## WSn2S4Se2 [P-1], P-1 order
LDA results
density of states N(E) averaged over approximately EF ± 0.4 eV: 0.238 states/eV per atom

## monoclinic FeAg2CuO4 (iron silver copper oxide) [P2/m], neutral copper monovacancy, 32-atom host supercell
PBEsol results
density of states N(E) averaged over approximately EF ± 0.4 eV: 0.461 states/eV per atom
spin polarisation in the vicinity of the Fermi level: -46.35 %
total spin moment ms of the cell: 6.971 μ_B
maximum local spin moment: 1.608 μ_B

## Fe3CuSb12 [R-3], neutral Fe vacancy, 32-atom cell
r²SCAN results
remark: doubtful
density of states N(E) averaged over approximately EF ± 0.4 eV: 0.367 states/eV per atom
spin polarisation in the vicinity of the Fermi level: -1.03 %
total spin moment ms of the cell: 1.33 μ_B
maximum local spin moment: 1.704 μ_B

## tetragonal TbMnCoSi2 (terbium manganese cobalt silicide) [I-4m2]
PBEsol+SOC results
density of states N(E) averaged over approximately EF ± 0.4 eV: 1.717 states/eV per atom
maximum local spin moment: 5.757 μ_B
highest atom-resolved orbital moment mL in absolute value: 1.496 μ_B

## hexagonal Y3TiB8 (yttrium titanium boride) [P6/mmm]
r²SCAN results
density of states N(E) averaged over approximately EF ± 0.4 eV: 0.283 states/eV per atom
Hill-averaged shear modulus GH: 166.9 GPa
Young's modulus E in the Hill approximation: 383.3 GPa
elastic constant C11: 408.9 GPa
elastic constant C12: 49.77 GPa
elastic constant C13: 91.52 GPa

## tetragonal CaAuF4 (calcium gold fluoride) [I4/mcm], neutral calcium antisite on the gold site, 24-atom host supercell
HSE06 results
remark: doubtful: the average over energy may be far from the value at the Fermi level itself, and can even change the other way
density of states N(E) averaged over approximately EF ± 0.4 eV: 0.322 states/eV per atom

## orthorhombic Ni2B (dinickel boride) [Pnma], neutral nickel monovacancy (15-fold site), 24-atom host supercell
PBEsol results
density of states N(E) averaged over approximately EF ± 0.4 eV: 0.556 states/eV per atom

## hexagonal Pd2Sn3 intermetallic [P6_3/mmc], palladium-site silver, 1-in-12 replacement
mBEEF results
density of states N(E) averaged over approximately EF ± 0.4 eV: 0.340 states/eV per atom

## hexagonal Nb5Ga3C (niobium gallium carbide) [P6_3/mcm]
PBEsol results
density of states N(E) averaged over approximately EF ± 0.4 eV: 0.442 states/eV per atom

## Hf4Ni4BiSb3 [P21/m]
rVV10 results
density of states N(E) averaged over approximately EF ± 0.4 eV: 0.649 states/eV per atom
maximum phonon frequency at Γ (simulation cell): 267.7 1/cm
energy relative to the ordered Fmm2 structure: -0.470 meV per atom

## NbPt5 [P2/m]
r²SCAN+SOC results
density of states N(E) averaged over approximately EF ± 0.4 eV: 0.724 states/eV per atom

## tetragonal HfPd9Sn2 intermetallic [P4/mmm]
MS1 results
density of states N(E) averaged over approximately EF ± 0.4 eV: 0.306 states/eV per atom

## Y6CoSn2 [P31m], Cd substituting for Sn, 1 in 6
r²SCAN+SOC results
density of states N(E) averaged over approximately EF ± 0.4 eV: 1.048 states/eV per atom

## trigonal Ti5MoC4Si2 [P3m1]
HSE06 results
density of states N(E) averaged over approximately EF ± 0.4 eV: 0.239 states/eV per atom

## Ca5Ag2Cd [Fmmm], In substituting for Ag, 1 in 8
optB88-vdW results
density of states N(E) averaged over approximately EF ± 0.4 eV: 0.762 states/eV per atom

## monoclinic VIrO5 (vanadium iridium oxide) [C2/c], neutral iridium monovacancy, 28-atom host supercell
v2-sregTM results
density of states N(E) averaged over approximately EF ± 0.4 eV: 0.379 states/eV per atom
spin polarisation in the vicinity of the Fermi level: -2.57 %
total spin moment ms of the cell: 0.957 μ_B
maximum local spin moment: 0.758 μ_B

## monoclinic GeSi5C5Sn [Pm], tin-site bismuth, 1-in-4 replacement
r²SCAN+SOC results
density of states N(E) averaged over approximately EF ± 0.4 eV: 0.103 states/eV per atom

## Fe2CoPt6Ni3 [C2/m]
r²SCAN results
density of states N(E) averaged over approximately EF ± 0.4 eV: 0.649 states/eV per atom
spin polarisation in the vicinity of the Fermi level: -54.50 %
maximum local spin moment: 3.473 μ_B
mixing energy relative to FePt2Ni and CoPt2Ni in the P4/mmm structure: -1.058 meV per atom

## trigonal HfTi4S4Se6 [P3m1], under uniaxial strain of -3.6% in the [1-100] direction, other dimensions fixed
LDA results
density of states N(E) averaged over approximately EF ± 0.4 eV: 0.348 states/eV per atom

## cubic Ni3In7 intermetallic [Im-3m]
PBEsol results
density of states N(E) averaged over approximately EF ± 0.4 eV: 0.289 states/eV per atom

## Cr2B [Fddd], +1.5% uniaxial strain along [100]
HSE06 results
density of states N(E) averaged over approximately EF ± 0.4 eV: 0.476 states/eV per atom
energy difference ΔE with respect to the unstrained lattice: 3.241 meV per atom
uniaxial stress (tension positive): 7.271 GPa

## hexagonal LaRh2Zn3 intermetallic [P6/mmm]
HSEsol results
density of states N(E) averaged over approximately EF ± 0.4 eV: 0.389 states/eV per atom

## trigonal TiNbWN3 (titanium niobium tungsten nitride) [P3m1], neutral titanium antisite on the tungsten site, 24-atom host supercell
LAK results
density of states N(E) averaged over approximately EF ± 0.4 eV: 0.316 states/eV per atom

## tetragonal Sc2RuZn4 intermetallic [P4/nmm]
BEEF-vdW results
density of states N(E) averaged over approximately EF ± 0.4 eV: 0.312 states/eV per atom

## monoclinic SrY3Si4 (strontium yttrium silicide) [Cm]
r²SCAN results
density of states N(E) averaged over approximately EF ± 0.4 eV: 0.522 states/eV per atom
mixing energy relative to YSi and SrSi in the Cmcm structure: 73.29 meV per atom

## rhombohedral PdNi7 intermetallic [R-3m]
MS-PBEl results
density of states N(E) averaged over approximately EF ± 0.4 eV: 1.115 states/eV per atom
spin polarisation in the vicinity of the Fermi level: -70.35 %
maximum local spin moment: 0.801 μ_B

## triclinic ordered Mo0.75W0.25Se3 [P-1]
HSE06 results
density of states N(E) averaged over approximately EF ± 0.4 eV: 0.290 states/eV per atom

## cubic V6RhCo intermetallic [Pm-3], cobalt-site iridium, 1-in-4 replacement
HLE17 results
density of states N(E) averaged over approximately EF ± 0.4 eV: 1.244 states/eV per atom

## B2 PtAl
LDA results
density of states N(E) averaged over approximately EF ± 0.4 eV: 0.328 states/eV per atom

## monoclinic WSnPt2S8 (tungsten tin platinum sulfide) [C2/m]
LDA results
density of states N(E) averaged over approximately EF ± 0.4 eV: 0.358 states/eV per atom

## tetragonal HfTiInAl intermetallic [P4mm], hafnium-site niobium, 1-in-8 replacement
r²SCAN+D3(BJ)-ATM results
density of states N(E) averaged over approximately EF ± 0.4 eV: 0.668 states/eV per atom

## hexagonal TaNb2CN2 [P-6m2]
HSE06 results
density of states N(E) averaged over approximately EF ± 0.4 eV: 0.271 states/eV per atom